compound & space group & method & result \\
\hline
LaZrP$_{2}$ & R$\bar{3}$m & r²SCAN & volume of the conventional unit cell (hexagonal axes, Z = 3) 269.3 Å³ \\
Y$_{2}$Ru$_{3}$Cu & R$\bar{3}$m & PET-OMat-S (machine-learned potential) & volume of the conventional unit cell (hexagonal axes) 315.4 Å³; number of atoms in the cell 18 \\